orthorhombic Li2TaNbO6 (Pmm2)
functional: MACE-MPA-0 (machine-learned potential)
unit cell volume: 130.0 Å³
number of formula units Z: 1

Pt4AuCuSn2 (Amm2)
functional: DFT-PBEsol
unit cell volume: 258.4 Å³
number of formula units Z: 2
volume per atom: 16.15 Å³

rhombohedral Sr2AsCl (R-3m)
functional: DFT-r2SCAN
unit cell volume (hexagonal axes): 375.5 Å³
number of formula units Z: 3

orthorhombic Mg3WAs3 (Cmcm)
functional: DFT (LDA)
unit cell volume (28 atoms): 535.0 Å³
volume per atom: 19.11 Å³

hexagonal HfN (P63/mmc)
functional: DFT-PBEsol
unit cell volume: 45.34 Å³
number of atoms in the cell: 4

rhombohedral Mg2Cd5S5Se2 (R3m)
functional: DFT-r2SCAN
unit cell volume (hexagonal axes): 853.5 Å³
number of formula units Z: 3

monoclinic Cu2SbSe3 (C2/m)
functional: r2SCAN+rVV10
unit cell volume (24 atoms): 550.3 Å³
volume per atom: 22.93 Å³

monoclinic Au2CdSnSeSTe2 (Cm)
functional: PET-MAD-S 1.6 (machine-learned potential)
unit cell volume: 464.9 Å³
number of formula units Z: 2
volume per atom: 29.06 Å³

monoclinic Pt2Se3Te (C2/m)
functional: r2SCAN+rVV10
unit cell volume (24 atoms): 525.6 Å³

Li10O3I4 (C2/m)
functional: DFT-PBE
unit cell volume (Z = 2): 616.8 Å³

TbWC2 (Pnma)
functional: DFT-r2SCAN
unit cell volume: 209.6 Å³
number of formula units Z: 4
volume per atom: 13.10 Å³

β-cristobalite SiO2 (I-42d)
functional: DFT-HSE06
unit cell volume (Z = 4): 185.7 Å³